Q: What does r2SCAN+U give for monoclinic Ba₂MnO₃ (space group No. 15)?
A: The magnetic moment is 0.0 Bohr magnetons per atom.

Task: estimate the r2SCAN + spin-orbit coupling result for beta-InSe (space group No. 194) (remark: The undoped crystal's own electrons and holes change the coefficient by 10 μV/K or more up to 10¹⁸ per cm³ at 900 K, and the second set's often at heavier doping and lower temperature too. Those values hang on the gap, and on giving electrons and holes the same relaxation time. r2SCAN usually makes a gap too narrow. HSE06 gives these bands a gap of 1.18 eV).
Answer: intrinsic a-axis conductivity normalised by the relaxation time τ at 600 K 0.00052 ×10¹⁸ per Ω m s, intrinsic a-axis conductivity normalised by the relaxation time τ at 900 K 0.016 ×10¹⁸ per Ω m s, intrinsic electrical conductivity in the c direction divided by the relaxation time at 600 K 0.0012 ×10¹⁸ per Ω m s and intrinsic electrical conductivity in the c direction divided by the relaxation time at 900 K 0.032 ×10¹⁸ per Ω m s

Q: What does DFT-r2SCAN give for monoclinic Gd₆C₃Cl₅ (space group No. 12)?
A: The R at λ = 450 nm is 20 %, the R at λ = 550 nm is 22 %, the R at λ = 633 nm is 22 % and the R at λ = 650 nm is 23 %.

Task: estimate the DFT-r2SCAN result for Sr2AgZn4Si3 (space group P-4m2).
Answer: density of electronic states at εF 0.30 per eV per atom